Computed values

Calculations on the double perovskite Sr2CdWO6(001) surface (space group P2_1/c, no. 14) (O termination above 2 Sr, from the bulk band edges) with r2SCAN yield a surface ionization energy of 4.61 eV. With r2SCAN, we obtain for the Gd3GaO6(110) surface (space group Cmc2_1, no. 36) (O termination above Gd, O and Ga, from the bulk band edges) a surface ionization energy of 5.42 eV. With r2SCAN, we obtain for the Ba3InRu2O9(10-10) surface (space group P6_3/mmc, no. 194) (half a layer of Ba2In2 termination above O, from the bulk band edges) a surface ionization energy of 4.06 eV. Calculations on the (111) surface of cubic Rb2TiF6 (space group Fm-3m) (ending in Rb over 3 F, from the bulk band edges) with r2SCAN yield a surface ionization energy of 8.51 eV. Calculations on the wurtzite zinc(II) selenide(10-10) surface (space group P6_3mc, no. 186) with r2SCAN+rVV10 yield a surface ionization energy of 5.93 eV. Experiment gives ZnSe (phase not stated) a surface ionisation energy of 6.82 eV (photothreshold). Calculations on the CoAsO4(110) surface (space group Imma, no. 74) (10.0 Å film) with PBEsol yield a surface ionization energy of 5.98 eV. Calculations on the Ba2CaV2O8(01-12) surface (space group R-3m, no. 166) (O termination above Ba, from the bulk band edges) with r2SCAN yield a surface ionization energy of 6.66 eV. With vdW-DF2, we obtain for an ultrathin sheet of Hf2ZrTiS8 (space group Pm, no. 6) (1 layer) a surface ionization energy of 6.34 eV. Calculations on the (010) surface of CsRbPdS2 (space group Imm2) (11.0 Å film) with HSE06 yield a surface ionization energy of 4.46 eV. Calculations on the (010) surface of CaGa2S4 (space group Fddd) (ending in S over Ga, from the bulk band edges) with HSE06 yield a surface ionization energy of 7.22 eV. Calculations on the BaH2TeO2F4(010) surface (space group Pmn2_1, no. 31) (2 O termination above 2 H, from the bulk band edges) with r2SCAN yield a surface ionization energy of 7.19 eV. With BEEF-vdW, we obtain for a neutral Pt_{Hf} center (next to 1 S and 5 Se) in a sheet of Hf2Pt3S7Se3 (30-atom cell) (remark: doubtful) an ionization energy of 5.90 eV.